First-principles data

* PbHg2ZnTe4 in P3m1: r²SCAN atomic volume 36.2 Å³/atom
* Ga2TeS in C2/m, sheet, 1 layer: rVV10 energy of cleavage 0.29 J/m^2
* Na2CaMgF6 in P2_1/c: r²SCAN + SOC r2SCAN+SOC band gap 7.72 eV
* Ca4GaSi3 in Pmm2: r²SCAN elastic constant C44 34.6 GPa, elastic constant C55 41.1 GPa, elastic constant C66 49.7 GPa
* C14H16N2NiO6 in P21/c: r²SCAN+rVV10 effective mass of electrons 3.40 mₑ
* HfFe6Ga6 in Immm, neutral gallium vacancy (site 1 of 3), supercell size: 26 atoms, reference: pure elements: r²SCAN formation energy 1.99 eV
* Be0.625Zn0.375SiN2 in Pna2_1, random alloy: r²SCAN ΔH_f -1.19 eV/atom
* cuprite-type disilver oxide, oxygen vacancy, chemical potential limit: equilibrium with host decomposition phases: r²SCAN with HSE06 band edges (remark: further charges may be stable) formation energy with the Fermi level at midgap 0.34 eV